{"formula": "In3GaP2Sb2", "sg": "#6", "xc": "WC", "density of states within about 0.2 eV of the Fermi level [states/eV per atom]": 0.097}
{"formula": "SrY2Se3", "sg": "#71", "xc": "r2SCAN+rVV10", "states at the Fermi level per eV per atom of its element (Sr 4d)": 0.31, "states at the Fermi level per eV per atom of its element (Y 4d)": 0.81, "states at the Fermi level per eV per atom of its element (Se 4p)": 0.064}